Calculated properties

According to DFT (r2SCAN), HfP2S6 (Fdd2) has a Kurtz–Perry effective second-harmonic generation coefficient d$_{KP}$ of 8.65 pm/V, a max. d$_{SHG}$ (all polarizations parallel) of 14.6 pm/V and a nonlinear optical Miller delta δ$_M$ of 0.159 pm/V.